Computed values

crystal; symmetry; method; remark; net magnetic moment [μB/formula unit]
monoclinic Ti2SbSe6; C2/m; r2SCAN+rVV10; -; 0.00
MnSb2F12; P-1; r2SCAN+rVV10; -; 0.00
Cu2CoSnS4; I-42m; HSEsol; in its own antiferromagnetic order; 0.00
trigonal SbTe2; P-3m1; r2SCAN+rVV10; -; 0.00
rhombohedral In2V2Te5; R-3m; r2SCAN+rVV10; -; 0.00
monoclinic Sr7Cu16MnO24; C2; r2SCAN+U; the magnetic order is undecided; 5.00
monoclinic Yb2ScTaO6; P21/c; r²SCAN; -; 0.00
rhombohedral SnI3; R-3; r2SCAN+rVV10; -; 0.00
tetragonal CoAu5; P4/mmm; HSE06; other calculations of this phase find no net moment; 2.36
rhombohedral SnGeO3; R-3; HSE06+D3; -; 0.00
monoclinic Ce2CuAuO2S2; P21/m; GGA-PBEsol; another spin order may be lower; 1.03
trigonal YRhMoO6; P-31c; r²SCAN; -; 0.00